Q: What does BLYP give for Ir$_5$RhAl$_6$ (Cmmm, orthorhombic)?
A: The electronic DOS in a window of about ±0.4 eV centered on the Fermi energy is 0.333 states/eV per atom.

Q: What does DFT (r2SCAN) give for an ultrathin sheet of CoPtSe$_4$?
A: The electronic DOS in a window of about ±0.4 eV centered on the Fermi energy is 0.739 states/eV per atom.